Calculated properties

A15 Mo3Pt [Pm-3n] by r²SCAN+rVV10 => unit cell volume (8 atoms) 122.9 Å³
NiCuAl3 [P3m1] by MACE-MPA-0 (machine-learned potential) => unit cell volume (5 atoms) 71.07 Å³, volume per atom 14.21 Å³
CsNaO8BrCl [R3m] by MACE-MPA-0+D3(BJ) (machine-learned potential) => unit cell volume (hexagonal axes) 621.9 Å³, number of formula units Z 3
Ac4Cu2Ag2O4SeS3 [Fmm2] by HSE06 hybrid DFT => unit cell volume (Z = 4) 1264 Å³
CaSrZr2O6 [P4/mmm] by MACE-MPA-0 (machine-learned potential) => unit cell volume 145.9 Å³, number of formula units Z 1
TlCu2PdCl8 [P-1] by r²SCAN+rVV10 => conventional cell volume 285.6 Å³, number of atoms in the cell 12
TaV3Co4Ge4 [Cc] by MACE-MPA-0 (machine-learned potential) => volume of the conventional unit cell (48 atoms) 637.3 Å³
B4N3As [Pmm2] by GFN1-xTB (tight binding) (remark: doubtful: it relaxed to a cell whose proportions differ from the given one's by over 8%) => unit cell volume (8 atoms) 82.30 Å³
NbNiP8 [P-31c] by DFT (PBEsol) => unit cell volume 296.8 Å³, number of atoms in the cell 20
Mg2CuInS4 [I-42m] by vdW-DF => cell volume 381.4 Å³, number of atoms in the cell 16
CsRbS2 [Imm2] by HSE06 hybrid DFT => cell volume V 326.4 Å³, number of formula units Z 2
WMoS4 [P-6m2] by DFT-LDA => unit cell volume 102.0 Å³, number of formula units Z 1, volume per atom 17.01 Å³
LaRhSn [C2/m] by r2SCAN meta-GGA => unit-cell volume (12 atoms) 293.5 Å³
PbCuF4 [P4/mbm] by r²SCAN+rVV10 => unit cell volume 172.6 Å³, number of formula units Z 2, volume per atom 14.38 Å³
CeB6 [Pm-3m] by DFT (PBE) => cell volume V (Z = 1) 69.79 Å³, volume per atom 9.971 Å³
NaAgPo [P4/nmm] by DFT (PBEsol) => cell volume V 158.8 Å³, number of formula units Z 2